Calculated properties

r2SCAN meta-GGA predicts that rhombohedral Cr$_{3}$Mn$_{4}$Se$_{8}$ (R$\bar{3}$m) has an average net Bader charge per Mn atom of 1.12 e, an average net Bader charge per Cr atom of 1.24 e and an average net Bader charge per Se atom of -1.02 e.
r²SCAN+rVV10 predicts that P-3m1 Sc2C(0001) on Pnma GeS(100) (remark: this method failed a lab check: work of separation) has a work of interfacial separation of 2.78 J m-2.
r2SCAN meta-GGA gives tetragonal In$_{2}$Sc$_{2}$Sr (P4/mbm) a paramagnetic Curie–Weiss temperature of 194 K.
r2SCAN meta-GGA gives hexagonal InPtSc (P$\bar{6}$2m) a reflectance at 450 nm of 48 %, a reflectance at 550 nm of 60 %, a reflectance at 633 nm of 55 % and a reflectance at 650 nm of 55 %.
AM05 predicts that Ag4Pb2Se3S3 (Cm) (1 + 1 superlattice) has a N(E) within ~0.4 eV of E$_{F}$ of 0.455 states/eV per atom.
r2SCAN meta-GGA predicts that Al3AsSb2 (P3m1) (-0.8% biaxial strain in the (0001) plane) (remark: without LO-TO splitting) has a highest-frequency Γ mode without LO–TO splitting of 363 cm-1.
AM05 gives MgScGe2 (P4/mmm) a N(E) within ~0.2 eV of E$_{F}$ of 0.461 states/eV per atom.
HSE12 gives a slab cut parallel to the (110) plane of Al$_{5}$IrFe$_{4}$ (about 8 Å thick) (remark: doubtful) a vacuum work function of 4.7 eV.
r²SCAN+SOC gives trigonal SnLa$_{2}$I$_{2}$ (P$\bar{3}$m1) a valence-band spin splitting of 0.00 meV, a spin-splitting parameter α of the valence band of 0.00 eV Å, a spin-orbit-induced spin splitting in the conduction band of 0.00 meV and a conduction-band spin-splitting coefficient α of 0.00 eV Å.
r²SCANh gives D8m Cr$_{5}$Si$_{3}$ a formation energy from the elements of -0.1 eV per atom. Experiment gives it a formation enthalpy of -279.6 kJ/mol, or -0.36223 eV/atom (298.15 K).
r2SCAN meta-GGA gives monoclinic Sc$_{4}$Sb$_{2}$PS (P2/m) an elastic constant C$_{11}$ of 145 GPa, an elastic constant C$_{12}$ of 42.5 GPa, an elastic constant C$_{13}$ of 59.7 GPa, an elastic constant C$_{22}$ of 145 GPa, an elastic constant C$_{23}$ of 60.4 GPa and an elastic constant C$_{33}$ of 143 GPa.
r2SCAN meta-GGA gives Ca2RhB10 (Pbam) an atomic volume of 10 Å3/atom.